Q: What does DFT-r2SCAN give for ZrTcP (space group P-62m)?
A: The unit-cell volume (9 atoms) is 139.0 Å³ and the volume per atom is 15.45 Å³.

Task: estimate the rSCAN result for MoRuV2 (space group No. 225).
Answer: unit-cell volume (Z = 4) 219.9 Å³ and volume per atom 13.74 Å³

Q: What does DFT-r2SCAN give for Ba4Mo3O10 (space group No. 139)?
A: The unit-cell volume (Z = 2) is 486.5 Å³.

Q: What does OFR2 give for Sb2GaP2As (space group I4mm)?
A: The unit-cell volume (Z = 2) is 260.0 Å³ and the volume per atom is 21.67 Å³.

Task: estimate the GFN1-xTB (tight binding) result for Pb3ZnTe4 (space group P-43m).
Answer: unit-cell volume 321.0 Å³ and number of formula units Z 1

Q: What does SG4 give for Au5Cu (space group No. 47)?
A: The unit-cell volume (6 atoms) is 96.08 Å³.

Q: What does r²SCAN+rVV10 give for Ni12Si7Ta2 (space group No. 147)?
A: The unit-cell volume (21 atoms) is 246.6 Å³.

Task: estimate the mBEEF result for Nb2Ta3 (space group No. 139).
Answer: unit-cell volume 173.8 Å³ and number of formula units Z 2